{"compound": "Cu3AgGe2Se2Te4", "space_group": "P1", "method": "r²SCAN", "unit cell volume (12 atoms) [Å³]": 312.8}
{"compound": "Br4NNbPb", "space_group": "C2", "method": "r2SCAN+rVV10", "unit cell volume [Å³]": 372.8, "number of atoms in the cell": 14}
{"compound": "Nd3O7Ta", "space_group": "C222_1", "method": "r²SCAN", "unit cell volume [Å³]": 645.5, "number of formula units Z": 4}
{"compound": "BeH4O4Sr", "space_group": "I4_1/acd", "method": "r²SCAN", "unit cell volume (160 atoms) [Å³]": 1542, "volume per atom [Å³]": 9.640}
{"compound": "N2SiZn", "space_group": "R3m", "method": "r2SCAN+D3(BJ)", "unit cell volume (hexagonal axes, 12 atoms) [Å³]": 124.4}
{"compound": "Nb3TiO8", "space_group": "C2/m", "method": "MACE-MPA-0 (machine-learned potential)", "unit cell volume (24 atoms) [Å³]": 285.6}
{"compound": "As2Cd3PRbZn", "space_group": "Pmm2", "method": "LAK", "unit cell volume (8 atoms) [Å³]": 214.0, "volume per atom [Å³]": 26.75}
{"compound": "In5N2PAs2", "space_group": "Cm", "method": "SG4", "unit cell volume [Å³]": 432.0, "number of formula units Z": 2, "volume per atom [Å³]": 21.60}
{"compound": "LaCrTeO6", "space_group": "P-31m", "method": "r²SCAN", "unit cell volume (18 atoms) [Å³]": 251.0}
{"compound": "O6Y3Zr", "space_group": "R-3", "method": "r²SCAN", "unit cell volume (hexagonal axes, Z = 6) [Å³]": 868.8, "volume per atom [Å³]": 14.48}
{"compound": "BeO4PbSi", "space_group": "Cc", "method": "r²SCAN", "unit cell volume [Å³]": 346.6, "number of atoms in the cell": 28}
{"compound": "Ag2In2S3Se", "space_group": "Pm", "method": "GGA-PBEsol", "unit cell volume [Å³]": 199.3, "number of atoms in the cell": 8, "volume per atom [Å³]": 24.92}